- manganese oxide MnO in R-3m, rhombohedral: PBEsol+U cell volume V (hexagonal axes) 65.97 Å³, number of formula units Z 3
- C15 HfW2 in Fd-3m: r²SCAN cell volume V (24 atoms) 436.5 Å³